VBiO3 (space group Pm-3m), cell parameters taken from AlBiO3 by PBEsol+DMFT -> electronic heat capacity coefficient γ 21.050 mJ/(mol K²)